DFT results

[PBEsol] LiTiCu4 (F-43m), on the lattice of LiZrCu4: lowest ω_opt(Γ) (< 0 if imaginary) = 88.53 1/cm
[r2SCAN+rVV10] C28H26Cu2N6S4 (No. 2): electron effective mass m* = 13.00 m_0